First-principles data

compound, space group, functional, cell volume V [Å³], number of formula units Z
MnCrO3, P-1, r²SCAN+U, 100.2, 2